r2SCAN gives AlGaZn3Se6 (R3, no. 146) (for T = 300 K) a frequency below which phonons contribute 50% of κL in 100 nm grains of 46 cm-1 and a frequency below which phonons contribute 90% of κL in 100 nm grains of 83 cm-1.

r²SCAN+rVV10 gives barium trisulfide (Aea2, no. 41) an enthalpy of formation of -1.27 eV/atom.